First-principles data

Task: estimate the WC result for an YB₂C₂(101) slab in I4/mcm (10.6-Å-thick slab) (remark: doubtful: it includes the strain energy of another functional's geometry).
Answer: γ_surf 2.04 J m-2

Task: estimate the r2SCAN+U result for Cr₂VMoO₆ in R3.
Answer: 3d orbital population per Cr atom (occupied states) 4.1, occupied Cr 3d band center relative to the valence band maximum -3.23 eV, 3d orbital population per V atom (occupied states) 3.1, occupied V 3d band center relative to the valence band maximum -2.32 eV, 4d orbital population per Mo atom (occupied states) 4.1 and occupied Mo 4d band center relative to the valence band maximum -3.26 eV